## melt-quenched amorphous W₀.₅₉Cu₀.₄₁
r2SCAN results
remark: a learned potential made the glass; this method failed its lab check
total thermal conductivity at 300 K: 5.43 W/(m K)
electronic thermal conductivity at 300 K: 4.86 W/(m K)
vibrational thermal conductivity at 300 K: 0.57 W/(m K)